Computed values

We ran DFT (r2SCAN) on a defect pair of tantalum on the hafnium site and silicon on the hafnium site in ordered Hf₀.₅Zr₀.₅O₂ (Pc, No. 7) (alloy with ordered site occupancy) (remark: some electrons of Si_Hf–Ta_Hf(-4) may be the host's own; Si_Hf–Ta_Hf(-4) may not be converged) and found that its metastable charge-state transition level (3-/4-) referenced to the VBM is 4.50 eV. When C on O's site next to N on O's site in beta-Ga2O3 (C2/m) is calculated with hybrid DFT (HSE06), the metastable charge-state transition level (0/-) referenced to the VBM is 2.54 eV and the metastable charge-state transition level (0/-) under the CBM is 1.64 eV. We ran hybrid DFT (HSE06) on C on O's site next to Ca on Zr's site in monoclinic ZrO2 (P21/c) and found that its metastable charge-state transition level (4+/3+) referenced to the VBM is 3.36 eV, its metastable charge-state transition level (4+/3+) under the CBM is 1.84 eV, its metastable charge-state transition level (0/-) referenced to the VBM is 3.43 eV, its metastable charge-state transition level (0/-) under the CBM is 1.78 eV, its metastable charge-state transition level (2-/3-) referenced to the VBM is 3.78 eV and its metastable charge-state transition level (2-/3-) under the CBM is 1.43 eV. We ran DFT (r2SCAN) on a defect pair of a native silicon interstitial and substitutional boron in elemental silicon-I and found that its metastable charge-state transition level (+/0) referenced to the VBM is 0.70 eV and its metastable charge-state transition level (0/-) referenced to the VBM is 0.59 eV. We ran hybrid DFT (HSE06) on a defect pair of a copper interstitial defect and sulfur on the oxygen site in baddeleyite-type hafnium dioxide (remark: a level of S_O–Cu_i may be missing) and found that its metastable charge-state transition level (+/0) referenced to the VBM is 4.97 eV, its metastable charge-state transition level (+/0) under the CBM is 0.71 eV, its metastable charge-state transition level (0/-) referenced to the VBM is 4.54 eV and its metastable charge-state transition level (0/-) under the CBM is 1.14 eV. When a defect pair of arsenic on the silicon site and arsenic on the silicon site in α-quartz silicon dioxide (P3₂21, No. 154) is calculated with DFT (r2SCAN), the metastable charge-state transition level (2+/+) referenced to the VBM is 1.98 eV. When a defect pair of a hydrogen interstitial defect and zinc on the aluminum site in alpha-aluminium oxide (R3̄c, No. 167) is calculated with DFT (r2SCAN), the metastable charge-state transition level (0/-) referenced to the VBM is 5.82 eV and the metastable charge-state transition level (-/2-) referenced to the VBM is 4.55 eV. We ran DFT (r2SCAN) on a defect pair of an oxygen vacancy defect and phosphorus on the silicon site in zircon-type ZrSiO₄ and found that its metastable charge-state transition level (3+/2+) referenced to the VBM is 2.03 eV, its metastable charge-state transition level (2+/+) referenced to the VBM is 0.96 eV, its metastable charge-state transition level (-/2-) referenced to the VBM is 4.76 eV and its metastable charge-state transition level (2-/3-) referenced to the VBM is 4.78 eV.